Zr8Fe3Ge [P422] by PET-OMat-S (machine-learned potential) (remark: doubtful: it relaxed to a cell whose proportions differ from the given one's by over 8%) → lowest Γ-point phonon frequency excluding acoustic modes (imaginary reported as negative) 73.32 cm^-1
monoclinic Ba2LaAsO6 [No. 12] by r2SCAN meta-GGA → lowest Γ-point phonon frequency excluding acoustic modes (imaginary reported as negative) 67.54 cm^-1, mean clamped-ion dielectric constant 4.194, directionally averaged long-wavelength refractive index 2.048
CaZnGa2Al [I-4m2], +3% biaxial strain in the (001) plane, other dimensions held by r2SCAN meta-GGA → lowest Γ-point phonon frequency excluding acoustic modes (imaginary reported as negative) 75.41 cm^-1
rhombohedral CaCu4P2 [No. 166] by PET-OMAD-S (machine-learned potential) → lowest Γ-point phonon frequency excluding acoustic modes (imaginary reported as negative) 91.24 cm^-1
hexagonal niobium monoselenide [No. 187], with the lattice vectors of NbS by DFT (PBEsol) → lowest Γ-point phonon frequency excluding acoustic modes (imaginary reported as negative) 324.8 cm^-1
In3AlP4 [I-42m] by r2SCAN meta-GGA → lowest Γ-point phonon frequency excluding acoustic modes (imaginary reported as negative) 77.95 cm^-1, mean clamped-ion dielectric constant 8.931, directionally averaged long-wavelength refractive index 2.989
tetragonal Cu2ZnZrSe4 [No. 82] by PET-OMAD-S (machine-learned potential) → lowest Γ-point phonon frequency excluding acoustic modes (imaginary reported as negative) 56.81 cm^-1
monoclinic Sr2Ca2Mg2AsP3 [No. 8] by HSE06 hybrid DFT → lowest Γ-point phonon frequency excluding acoustic modes (imaginary reported as negative) 84.36 cm^-1
rhombohedral SnSb2Te4 [No. 166] by DFT-LDA → lowest Γ-point phonon frequency excluding acoustic modes (imaginary reported as negative) 38.57 cm^-1
baddeleyite (zirconium oxide), at p = 5 GPa by DFT (PBEsol) → lowest Γ-point phonon frequency excluding acoustic modes (imaginary reported as negative) 152.7 cm^-1, orientation-averaged phonon thermal conductivity at room temperature 13.49 W m⁻¹ K⁻¹, average lattice thermal conductivity of the isotopically pure crystal at room temperature 13.65 W m⁻¹ K⁻¹; vs measured: ZrO2 (monoclinic, P21/c): thermal conductivity = 7.1 W/(m K) (ceramic, 298 K, undoped)
tetragonal CsBaSb [No. 129] by DFT (PBEsol) → lowest Γ-point phonon frequency excluding acoustic modes (imaginary reported as negative) 37.49 cm^-1
B11 TiAu [No. 129] by r2SCAN meta-GGA → lowest Γ-point phonon frequency excluding acoustic modes (imaginary reported as negative) 100.3 cm^-1
tetragonal CuPt4 [No. 87], +1.6% (001) biaxial strain by r2SCAN meta-GGA → lowest Γ-point phonon frequency excluding acoustic modes (imaginary reported as negative) 95.52 cm^-1
monoclinic lutetium tantalate [No. 13], under uniaxial strain of +1.6% in the [010] direction by r2SCAN meta-GGA → lowest Γ-point phonon frequency excluding acoustic modes (imaginary reported as negative) 77.61 cm^-1
orthorhombic ordered In0.6Al0.4Sb [No. 44] by r2SCAN meta-GGA → lowest Γ-point phonon frequency excluding acoustic modes (imaginary reported as negative) 40.31 cm^-1, orientation-averaged phonon thermal conductivity at room temperature 12.90 W m⁻¹ K⁻¹, average lattice thermal conductivity of the isotopically pure crystal at room temperature 12.97 W m⁻¹ K⁻¹
trigonal Sn2GeS5Se [No. 156] by rVV10 → lowest Γ-point phonon frequency excluding acoustic modes (imaginary reported as negative) 22.05 cm^-1
tetragonal TiPtPd2 [No. 123] by DFT-LDA → lowest Γ-point phonon frequency excluding acoustic modes (imaginary reported as negative) 125.8 cm^-1
NiWO4 [P2/c], -3% biaxial strain in the (100) plane by HSE06 hybrid DFT (remark: not the ground state) → lowest Γ-point phonon frequency excluding acoustic modes (imaginary reported as negative) 103.9 cm^-1
tetragonal WCo4Al3 [No. 139], with the lattice vectors of WRu4Al3 by r2SCAN meta-GGA → lowest Γ-point phonon frequency excluding acoustic modes (imaginary reported as negative) 150.7 cm^-1
monoclinic Hg3ZnS3Te [No. 6] by SevenNet-0 (machine-learned potential) → lowest Γ-point phonon frequency excluding acoustic modes (imaginary reported as negative) 24.43 cm^-1
stannite Cu2CdSnS4 [I-42m], +2.4% uniaxial strain along [001], other dimensions held by PET-OMAD-S (machine-learned potential) → lowest Γ-point phonon frequency excluding acoustic modes (imaginary reported as negative) 64.41 cm^-1
tetragonal Cs2N3Cl [No. 127] by SevenNet-0 (machine-learned potential) → lowest Γ-point phonon frequency excluding acoustic modes (imaginary reported as negative) 31.12 cm^-1
BaIrTe [P-6m2] by DFT (PBEsol) → lowest Γ-point phonon frequency excluding acoustic modes (imaginary reported as negative) 53.94 cm^-1
tetragonal Sc2BiO2 [No. 139], with the lattice vectors of Y2BiO2 by r2SCAN meta-GGA → lowest Γ-point phonon frequency excluding acoustic modes (imaginary reported as negative) -37.44 cm^-1
SrNi2F6 [P-31m] by r2SCAN meta-GGA → lowest Γ-point phonon frequency excluding acoustic modes (imaginary reported as negative) 103.3 cm^-1
hexagonal SrRhAs [No. 194] by GAM → lowest Γ-point phonon frequency excluding acoustic modes (imaginary reported as negative) 52.45 cm^-1
monoclinic SiPtO4 [No. 10] by MACE-MPA-0 (machine-learned potential) (remark: doubtful) → lowest Γ-point phonon frequency excluding acoustic modes (imaginary reported as negative) 93.83 cm^-1
trigonal YSi2Ge2 [No. 164] by MACE-MPA-0 (machine-learned potential) → lowest Γ-point phonon frequency excluding acoustic modes (imaginary reported as negative) 74.50 cm^-1
monoclinic Ta3Mo5 [No. 5] by EAM (force field) → lowest Γ-point phonon frequency excluding acoustic modes (imaginary reported as negative) 96.45 cm^-1
cubic zinc(II) selenide, under uniaxial strain of +2.25% in the [110] direction by DFT (PBEsol) → lowest Γ-point phonon frequency excluding acoustic modes (imaginary reported as negative) 203.4 cm^-1
cubic Ba2ZnSeO6 [No. 225] by DFT-LDA → lowest Γ-point phonon frequency excluding acoustic modes (imaginary reported as negative) 138.4 cm^-1
monoclinic In2Sb2SeSTe4 [No. 10] by r2SCAN+D3(BJ) → lowest Γ-point phonon frequency excluding acoustic modes (imaginary reported as negative) -33.75 cm^-1